* InNbS2 [P63/mmc]: DFT (r2SCAN) magnetic moment 0.00 μB per formula unit